{"compound": "calcium zirconium borate", "space_group": "R-3, no. 148", "method": "r2SCAN meta-GGA", "formation energy [eV/atom]": -3.17}
{"compound": "TiNb3", "space_group": "R-3m", "method": "r2SCAN meta-GGA", "remark": "the magnetic order is undecided", "lead of parallel spins over the best other order [meV per magnetic atom]": -3}